Ti5AlTe2 [I4/mcm] | r²SCAN | average volume per atom: 17.7 Å³/atom
MgFeAlO4 [P4122], absolute temperature 300 K | r2SCAN+U | phonon thermal conductivity (κph): 21 W m⁻¹ K⁻¹ | phonon thermal conductivity of the isotopically pure crystal: 21 W m⁻¹ K⁻¹ | κL at 100 nm grain size: 8.9 W m⁻¹ K⁻¹ | lattice thermal diffusivity: 7.1 mm²/s | isochoric heat capacity per unit volume: 2.91 MJ/(m³ K) | heat-capacity-weighted anharmonic phonon linewidth as a percentage of frequency: 1.1
Y3Rh2 [P4/mbm] | r²SCAN | Y 4d partial density of states at the Fermi level per eV per Y atom: 0.59 | Rh 4d partial density of states at the Fermi level per eV per Rh atom: 0.27
C13H16N2O3 [P-1] | r2SCAN+rVV10 | average Bader volume per C atom: 9.5 Å^3 | average Bader volume per H atom: 5.0 Å^3 | average Bader volume per O atom: 17.7 Å^3 | average Bader volume per N atom: 13.2 Å^3
Sn2ZrS4Te2 [P-3m1], uniaxially strained by -0.75% along [11-20] | BEEF-vdW | computed band gap: 0.00 eV
Ag3Pd3Te8 [R-3m] | r2SCAN+rVV10 | ε2 at 3 eV excluding the intraband (Drude) term: 7.1 | ε2 at 5 eV excluding the intraband (Drude) term: 6.0
ordered Cs3PSe2.5S0.5 [Cm] | GGA-PBEsol (remark: doubtful) | direction-averaged hole mass mh (harmonic mean): 1.639 m_0
(112)-oriented Ba3Hf2O7 surface [I4/mmm], terminated by Ba (out of BaO) over O (out of BaO) and 2 O | r²SCAN | computed surface band gap: 3.28 eV
La2Pd3Si [Pmm2] | r²SCAN | average Bader volume per La atom: 21.6 Å^3 | average Bader volume per Pd atom: 23.6 Å^3 | average Bader volume per Si atom: 19.6 Å^3
ordered Hf0.5Ti0.5Zn [P4/mmm] | r²SCAN | average Bader volume per Hf atom: 16.3 Å^3 | average Bader volume per Ti atom: 12.6 Å^3 | average Bader volume per Zn atom: 18.9 Å^3
Ac2MnPuS6 [R-3] | r2SCAN shifted to the HSE06 gap | computed blueshift of the absorption onset from the bandgap: 0.15 eV | energy at which direct absorption first reaches 10 per micrometre: 1.67 eV | α at 589 nm (direct transitions only): 34 per μm | ideal PCE at 0.5 μm absorber thickness (direct transitions only): 28.2 %
ScHf2Al6 [P6/mmm] | r²SCAN | magnitude of the Hf quadrupole coupling constant: 1881 MHz | position of the highest-frequency peak in the hafnium NQR spectrum: 403 MHz | principal component of the electric field gradient at the aluminum site: 1.72 ×10²¹ V/m² | EFG asymmetry (Al): 0.04 | magnitude of the Al quadrupole coupling constant: 6.09 MHz | position of the highest-frequency peak in the aluminum NQR spectrum: 1.83 MHz
TiW [P4/nmm] | r²SCAN | ε2 at 3 eV excluding the intraband (Drude) term: 18 | ε2 at 5 eV excluding the intraband (Drude) term: 17
Pt3Cu [Cmmm] | r²SCAN | real part of the dielectric constant at a wavelength of 633 nm: -19 | ε″(633 nm): 19
Sc2O [Fd-3m] | GGA-PBEsol | mass density: 3.88 g/cm³ | energy above the lowest-energy combination of other phases: 51 meV/atom | density of states at the Fermi level: 0.61 per eV per atom
BaPr2Sc2O7 [P42/mnm], Mg_Sc | HSE (remark: 4f levels left out) | E(1+/0) - E_VBM: 0.35 eV | E_CBM - E(1+/0): 4.83 eV | E(0/1-) - E_VBM: 0.56 eV | E_CBM - E(0/1-): 4.62 eV